- Y3Mg4Pd4 in Immm: r2SCAN ΔE_hull 44 meV per atom, cohesive energy (E_coh) 3.89 eV atom⁻¹, density of states at the Fermi level 0.52 per eV per atom, γ_band 13.5 mJ/(mol K²), calculated density 5.65 g/cm³
- InNi₅Sr in R3̄m: r2SCAN ΔE_hull 92 meV per atom, cohesive energy (E_coh) 3.99 eV atom⁻¹, density of states at the Fermi level 0.57 per eV per atom, γ_band 9.45 mJ/(mol K²), calculated density 7.91 g/cm³
- AcPd4Cd in F-43m: r2SCAN ΔE_hull 9 meV per atom, cohesive energy (E_coh) 4.14 eV atom⁻¹, density of states at the Fermi level 0.47 per eV per atom, γ_band 6.60 mJ/(mol K²), calculated density 10.89 g/cm³, DFT+SOC formation energy -0.646 eV atom⁻¹
- Mg₂YLa in P4/mmm: r2SCAN ΔE_hull 14 meV per atom, cohesive energy (E_coh) 2.97 eV atom⁻¹, density of states at the Fermi level 0.87 per eV per atom, γ_band 8.24 mJ/(mol K²), calculated density 3.90 g/cm³